Computed values

| crystal | symmetry | functional | result |
|---|---|---|---|
| Mg2Ir2Ge | Immm | r2SCAN meta-GGA | unit cell volume (10 atoms) 170.4 Å³; volume per atom 17.04 Å³ |
| InAl5As4Bi2 | P3m1 | r2SCAN meta-GGA | unit cell volume 318.9 Å³; number of atoms in the cell 12; volume per atom 26.58 Å³ |
| Mg3Zn2SSe4 | C2 | r2SCAN meta-GGA | unit cell volume 481.0 Å³; number of formula units Z 2 |
| AgZn2AlSe3S | Cm | DFT (PBEsol) | unit cell volume (Z = 2) 357.2 Å³ |
| Pb4SiGe3 | Pmm2 | r2SCAN meta-GGA | unit cell volume 242.2 Å³; number of formula units Z 1 |
| Mg2Nb3W5 | P4/nmm | r2SCAN meta-GGA | unit cell volume 1421 Å³; number of formula units Z 8; volume per atom 17.76 Å³ |
| CaMg5As4 | P-3m1 | DFT-LDA | unit cell volume 212.9 Å³; number of atoms in the cell 10 |
| PrMg3Zn4 | P4/mmm | r2SCAN meta-GGA | unit cell volume (8 atoms) 156.6 Å³; volume per atom 19.57 Å³ |
| Mg3Pt4Al | I4/mmm | SG4 | unit cell volume (Z = 2) 239.3 Å³; volume per atom 14.96 Å³ |
| ZrMo8O26 | P-1 | r2SCAN meta-GGA | unit cell volume 507.8 Å³; number of atoms in the cell 35; volume per atom 14.51 Å³ |
| HfSiO4 | P312 | SevenNet-0+D3(BJ) (machine-learned potential) | unit cell volume 278.7 Å³; number of formula units Z 2; volume per atom 23.22 Å³ |
| Rb2Ca2AsSb | P4mm | SevenNet-0+D3(BJ) (machine-learned potential) | unit cell volume (6 atoms) 220.7 Å³ |
| CsKGaInCl6 | R3 | DFT (PBEsol) | unit cell volume (hexagonal axes) 878.2 Å³; number of formula units Z 3 |
| Ga3PAs2 | P6_3mc | DFT (PBEsol) | unit cell volume 261.4 Å³; number of formula units Z 2 |
| CaYAu2Si2 | P-6m2 | r2SCAN meta-GGA | unit cell volume (Z = 1) 126.4 Å³ |
| BaIrSi3 | I4mm | r2SCAN meta-GGA | unit cell volume 193.9 Å³; number of formula units Z 2 |